DFT results

AuLiRb<sub>2</sub>H<sub>6</sub> (space group I4/mmm) by DFT (r2SCAN) => unit cell volume (20 atoms) 318.9 Å³, volume per atom 15.95 Å³
ErCo6Ge6 (space group P6/mmm, #191) by DFT (PBE) => unit cell volume 175.8 Å³, number of atoms in the cell 13
GaZn<sub>8</sub>Ag<sub>2</sub> (space group C2/m) by PET-OMat-S (machine-learned potential) => unit cell volume (Z = 2) 350.4 Å³, volume per atom 15.93 Å³
SbCu (space group P6<sub>3</sub>/mmc) by TM => unit cell volume 74.38 Å³, number of formula units Z 2
Pd<sub>8</sub>PtLa<sub>3</sub> (space group R-3m) by DFT (r2SCAN) => unit cell volume (hexagonal axes) 691.8 Å³, number of formula units Z 3
RhAl<sub>15</sub>Zn<sub>8</sub>O<sub>32</sub> (space group R-3m) by r2SCANh => unit cell volume (hexagonal axes, Z = 3) 1586 Å³, volume per atom 9.440 Å³
ordered Si<sub>0.5</sub>Ge<sub>0.5</sub> (space group P-4m2) by DFT (r2SCAN) => cell volume 170.8 Å³, number of atoms in the cell 8
YRu2 (space group P63/mmc) by DFT (PBEsol) => volume of the unit cell (Z = 4) 206.6 Å³